Calculated properties

[r2SCAN meta-GGA] Bi1 O16 Rb4 Sr4 V3 (space group P-1, triclinic): K0 = 50 GPa
[r2SCAN shifted to the HSE06 gap] GdSiO (space group R-3m): zero-frequency electronic refractive index = 3.09, electronic part of the relative permittivity (εel) = 9.52, real part of the complex refractive index at 589 nm = 3.55, Δn (long-wavelength limit) = 0.197, Δn at 589 nm = 0.797, absorption threshold for vertical transitions at α = 1 μm⁻¹ = 1.41 eV
[r2SCAN with HSE06's shift] a-As27S31Se28Te14 (remark: a learned potential made the glass): RI at 1550 nm = 2.874
[BEEF-vdW] Rh1 S2 Te1 (space group R-3m, rhombohedral) (remark: doubtful: it includes the strain energy of another functional's geometry): formation energy from the elements = -0.3 eV/atom
[r2SCAN meta-GGA] SrAu6Si2 (space group P4/mmm): spectral extent of optical hyperbolicity = 0.00 eV, average interband contribution to Im(ε) in the 800–2500 nm range = 32
[PET-OMAD-S (machine-learned potential)] Hf3 N6 W1 Zr2 (space group P3m1, trigonal): stiffness matrix element C44 = 135.2 GPa, Voigt-Reuss-Hill Poisson ratio ν_VRH = 0.267, longitudinal wave velocity of the polycrystalline aggregate = 6.054 km/s, polycrystalline shear wave velocity = 3.412 km/s, elastic-constant Debye temperature TD = 505.0 K
[r2SCAN+rVV10 shifted to the HSE06 gap] Br1 Ca1 Se1 (space group C2/m, monoclinic): zero-frequency electronic refractive index = 2.13, electronic part of the relative permittivity (εel) = 4.53, real part of the complex refractive index at 589 nm = 2.24, Δn (long-wavelength limit) = 0.277, Δn at 589 nm = 0.413, absorption threshold for vertical transitions at α = 1 μm⁻¹ = 3.35 eV
[PET-OMAD-S (machine-learned potential)] Au3InSnBi (space group R3), +1.8% shear strain between [11-20] and [1-100] (remark: without LO-TO splitting): highest-frequency Γ mode without LO–TO splitting = 154 1/cm
[PBEsol + SOC] Hf1 Te3 (space group P21/m, monoclinic): Tc (μ* = 0.10) = 0.30 K, Tc (μ* = 0.16) = 0.00 K
[r2SCAN meta-GGA] In1 Ni1 Pr1 (space group P-62m, hexagonal): Pr root mean square displacement (1D RMSD) at 298 K = 0.097 Å, Ni root mean square displacement (1D RMSD) at 298 K = 0.110 Å, In root mean square displacement (1D RMSD) at 298 K = 0.097 Å
[r2SCAN+rVV10] F8 O2 Sr1 V2 (space group C2/m, monoclinic): V/N = 14 Å3/atom
[MACE-MPA-0 (machine-learned potential)] Cs3 H1 O4 Se1 (space group P-43m, cubic), constrained to the Cs3SO4H lattice (remark: without LO-TO splitting): highest-frequency Γ mode without LO–TO splitting = 748 1/cm
[r2SCAN meta-GGA] Mo3 P2 V1 (space group Immm, orthorhombic): K0 = 247 GPa
[r2SCAN+rVV10] Ag2 P1 S5 (space group Cm, monoclinic): K0 = 22 GPa
[r2SCAN meta-GGA] Ta2GaC MAX phase: intrinsic resistivity at 300 K = 20 μΩ cm
[r2SCAN + SOC] At1 Au1 K2 (space group P21/m, monoclinic): spin-splitting energy ΔE (VB) = 0.00 meV, VB spin-splitting coefficient α = 0.00 eV Å, SOC-induced conduction-band spin splitting = 0.00 meV, CB spin-splitting coefficient α = 0.00 eV Å
[r2SCAN meta-GGA] Cu2 In1 Pt1 (space group P4/mmm, tetragonal): 11 component of the elastic stiffness tensor in Voigt notation = 214 GPa, 12 component of the elastic stiffness tensor in Voigt notation = 145 GPa, 13 component of the elastic stiffness tensor in Voigt notation = 135 GPa, 33 component of the elastic stiffness tensor in Voigt notation = 177 GPa, 44 component of the elastic stiffness tensor in Voigt notation = 61.1 GPa, 66 component of the elastic stiffness tensor in Voigt notation = 68.6 GPa
[GGA-PBEsol] B4 Nb1 Ti3 (space group Cm, monoclinic): longitudinal wave velocity of the polycrystalline aggregate = 9.568 km/s, polycrystalline shear wave velocity = 6.064 km/s, elastic-constant Debye temperature TD = 904.1 K
[HSE06 hybrid DFT] Al2 Mo1 O10 Se2 (space group Pnma, orthorhombic): calculated band gap = 5.0 eV
[r2SCAN+rVV10] Al1 Ga3 Se4 (space group P63mc, hexagonal), temp. 600 K: κL along a in a single 100 nm grain = 7.5 W/(m K), κL along b in a single 100 nm grain = 7.5 W/(m K), intragrain lattice thermal conductivity along c for a grain size of 100 nm = 0.28 W/(m K)
[HSE06 hybrid DFT] Ra3CdTa2O9 (space group P-3m1): calculated minimum direct band gap = 5.25 eV, calculated E_gap with SO coupling = 4.98 eV, calculated minimum direct band gap with spin-orbit coupling = 5.05 eV
[derived from AMSET without the carriers' screening of phonons (r2SCAN's bands fitted to HSE06's, with spin-orbit coupling), and from the phonons' Boltzmann equation (r2SCAN+rVV10)] Ga4 Sb2 Si1 Te1 (space group I-42m, tetragonal): dimensionless figure of merit at 600 K, optimized over hole concentration, with the phonon thermal conductivity scaled from 300 K = 0.287
[r2SCAN+rVV10] Br2 Cl4 Cs2 Ta1 (space group I4/mmm, tetragonal): 300 K effective density of valence-band states NV = 3.1e+19 cm⁻³, magnitude of the VBM offset between spin channels = 2.74 eV
[r2SCAN meta-GGA] Fe6 Ga6 Yb1 (space group Immm, orthorhombic): magnetisation μ0M = 0.78 T, spin polarization at EF = 30 %